Computed values

- B1 NbC: optB86b-vdW unit cell volume 89.43 Å³, number of formula units Z 4
- Ga2O [P63mc]: DFT (r2SCAN) unit cell volume 98.93 Å³, number of formula units Z 2, volume per atom 16.49 Å³
- Sc3GaO [Cmcm]: MACE-MPA-0 (machine-learned potential) unit cell volume (Z = 4) 338.3 Å³
- SnPt2S2Te4 [C2/m]: HSE06+D3(BJ) unit cell volume 407.1 Å³, number of formula units Z 2
- Ca2Mg4Zn5 [Ibam]: DFT (PBEsol) unit cell volume (44 atoms) 899.4 Å³, volume per atom 20.44 Å³
- Mn3AlC [Pm-3m]: DFT (PBEsol) unit cell volume (5 atoms) 53.14 Å³
- L12 Fe3Ga: DFT (PBEsol) unit cell volume 46.63 Å³, number of formula units Z 1, volume per atom 11.66 Å³
- In6AlGaAs8 [Amm2]: DFT (r2SCAN) unit cell volume (32 atoms) 861.8 Å³, volume per atom 26.93 Å³
- CsKIn2O2 [Cm]: N12 unit cell volume 308.0 Å³, number of formula units Z 2
- Sr4PdPt [I4_1/amd]: DFT (r2SCAN) unit cell volume 811.4 Å³, number of atoms in the cell 24
- MnTaSe4 [P2/m]: r2SCAN+rVV10 unit cell volume (Z = 1) 135.4 Å³
- NaAu [Fd-3m]: DFT (LDA) unit cell volume 296.7 Å³, number of formula units Z 8
- VTaS4 [Pnc2]: DFT (PBEsol) unit cell volume (Z = 2) 208.4 Å³
- BaTa6O16 [Amm2]: hybrid DFT (HSE06) unit cell volume (Z = 2) 601.2 Å³
- IrIn2 [C2/m]: DFT (r2SCAN) unit cell volume (12 atoms) 242.8 Å³
- CaAgSeBr [R-3m]: r2SCAN+D3(BJ) unit cell volume (hexagonal axes) 630.5 Å³, number of atoms in the cell 24
- NaAlO2 [R-3m]: DFT (PBE) unit cell volume (hexagonal axes, 12 atoms) 137.8 Å³
- Co2Al5 [P6_3/mmc]: EAM (force field) (remark: doubtful: the cells may differ in a second way, such as a distortion that only some of them made, so their differences needn't come from the stated change) unit cell volume (28 atoms) 376.3 Å³, volume per atom 13.44 Å³
- Sn2Ta2O7 [Cmc2_1]: hybrid DFT (HSE06) unit cell volume 613.8 Å³, number of formula units Z 4
- Si2GeC [I2_12_12_1]: GFN1-xTB (tight binding) unit cell volume (16 atoms) 266.2 Å³
- CrFe3As3 [Cm]: r2SCAN+rVV10 unit cell volume 420.3 Å³, number of formula units Z 4
- CsZr3Ta6N12 [P-31m]: DFT (r2SCAN) unit cell volume 323.4 Å³, number of atoms in the cell 22
- Ge3P4 [P31c]: DFT (LDA) unit cell volume 580.6 Å³, number of formula units Z 4, volume per atom 20.74 Å³
- CsAuS [Cmcm]: r2SCAN+rVV10 unit cell volume 387.1 Å³, number of atoms in the cell 12